Calculated properties

## VSi2/Si(111), with interfacial P
r2SCAN with HSE06 band edges results
remark: this method failed its lab check
electron injection barrier: 0.41 eV
hole injection barrier: 0.71 eV

## TbAs(100) (Fm-3m)/Cu3NbSe4(100) (P-43m) interface
r2SCAN+rVV10 with HSE06 band edges results
remark: this method failed a lab check: a barrier's change between two metals on one substrate; 4f levels left out
electron injection barrier: 0.58 eV
hole injection barrier: 1.56 eV

## single-layer WSi2N4/CoSi2(111)
r2SCAN+rVV10 with HSE06 band edges results
remark: this method failed a lab check: a barrier's change between two contacts, against spectra
electron injection barrier: 1.879 eV
hole injection barrier: 0.815 eV

## ScIn3/AlGaAs2(110)
r2SCAN with HSE06 band edges results
remark: this method failed its lab check
electron injection barrier: 0.80 eV
hole injection barrier: 0.94 eV

## Ni2Si(100) (Pnma)/Al4C3(0001) (R-3m) interface
r2SCAN+rVV10 with HSE06 band edges results
remark: this method failed a lab check: a barrier's change between two metals on one substrate
electron injection barrier: 1.05 eV
hole injection barrier: 1.09 eV

## Mo on InAlP2(001)
r2SCAN with HSE06 band edges results
remark: this method failed a lab check: a barrier's change between two contacts on one III–V crystal; this method failed a lab check: a barrier's change between two nitrides or other such compounds on Si or Ge
electron injection barrier: 0.98 eV
hole injection barrier: 1.25 eV

## TiW(100) (Fd-3m) [bcc (100)]/NaH(100) (Fm-3m) interface
r2SCAN+rVV10 with HSE06 band edges results
remark: this method failed a lab check: a barrier's change between two metals on one substrate
electron injection barrier: 1.00 eV
hole injection barrier: 3.89 eV

## ZrNi2Si2/Cd2SeTe(001)
r2SCAN with HSE06 band edges results
remark: this method failed its lab check
electron injection barrier: -0.07 eV
hole injection barrier: 1.16 eV

## Ti5Sn3/AlAs(001)
r2SCAN with HSE06 band edges results
remark: this method failed its lab check
electron injection barrier: 0.89 eV
hole injection barrier: 1.10 eV

## single-layer WS2 with an amorphous Tm2O3 overlayer
r2SCAN with hybrid band edges results
remark: a learned potential made the glass; this method failed its lab check; 4f levels left out
E_c(Tm2O3) - E_c(WS2): 2.866 eV

## Pt2B(10-10) (P63/mmc)/AlInP2(100) (P-4m2) [zincblende (110)] interface
r2SCAN+rVV10 with HSE06 band edges results
remark: this method failed a lab check: a barrier's change between two metals on one substrate
electron injection barrier: 1.36 eV
hole injection barrier: 0.83 eV

## V3Sb(111) (Pm-3n)/La2O3(0001) (P-3m1) interface
r2SCAN+rVV10 with HSE06 band edges results
remark: this method failed a lab check: a barrier's change between two metals on one substrate
electron injection barrier: 1.24 eV
hole injection barrier: 4.04 eV

## HgIn(01-12) (R-3m)/BN(100) (F-43m) interface
r2SCAN+rVV10 with HSE06 band edges results
remark: this method failed a lab check: a barrier's change between two metals on one substrate
electron injection barrier: 3.95 eV
hole injection barrier: 1.85 eV

## single-layer WSSe (S side down)/Ti3C2Cl2
r2SCAN+rVV10 with HSE06 band edges results
remark: this method failed a lab check: a barrier's change between two contacts, against spectra
electron injection barrier: 0.622 eV
hole injection barrier: 1.308 eV

## Au(111) (Fm-3m)/ThCu2P2(0001) (P-3m1) interface
r2SCAN+rVV10 with HSE06 band edges results
remark: this method failed a lab check: a barrier's change between two metals on one substrate
electron injection barrier: 0.0128 eV
hole injection barrier: 0.336 eV

## single-layer WSSe (Se side down)/Ti2CCl2
r2SCAN+rVV10 with HSE06 band edges results
remark: this method failed a lab check: a barrier's change between two contacts, against spectra
electron injection barrier: 1.44 eV
hole injection barrier: 0.493 eV